Calculated properties

At the WC level, PdBaGe₃ (Fmm2) shows a density of states within about 0.4 eV of the Fermi level of 0.342 states/eV per atom.
At the DFT (r2SCAN) level, Ti4Co3Rh (R-3m) shows an interband ε2 (3 eV) of 26 and an interband ε2 (5 eV) of 12.
According to r2SCAN+rVV10 with HSE06 band edges, Te vacancy in Ga2GeTe (I-42d) (in the growth that favours it most) has a formation energy with Fermi level at valence band top (charge +2) of 2.09 eV, a formation energy with Fermi level at valence band top (charge +1) of 2.37 eV, a formation energy with Fermi level at valence band top (charge 0) of 2.41 eV and a formation energy with Fermi level at valence band top (charge -1) of 3.30 eV.
According to r2SCAN+rVV10, C₁₈H₁₃Br (P-1) has an elastic constant (C44) of 5.2 GPa, an elastic constant (C55) of 4.9 GPa, an elastic constant (C66) of 3.4 GPa, an elastic constant (C14) of -0.2 GPa, an elastic constant (C15) of -0.3 GPa and an elastic constant (C16) of 0.3 GPa.
At the r2SCAN+rVV10 shifted to the HSE06 gap level, C16H9N3O2S2 (P21) shows a refractive index at 589 nm (along b) of 1.70, a refractive index at 589 nm (nearly perpendicular to the bc plane) of 2.21 and a refractive index at 589 nm (at 9° from c) of 3.09.
At the DFT (r2SCAN) level, Sn₂PtSc₂ (C2/m) shows an electrons per atom (filled shells, Sn 5p) of 3.1 and a band centre from the Fermi level (filled shells, Sn 5p) of -3.20 eV.
At the DFT (r2SCAN) level, ZnCd₂MgTe₄ (I-4) shows an energy of formation of -0.7 eV per atom.
According to DFT (r2SCAN), GaFe₈Nb₃ (R3m) has an electrons per atom (filled shells, Ga 4p) of 2.7 and a band centre from the Fermi level (filled shells, Ga 4p) of -3.67 eV.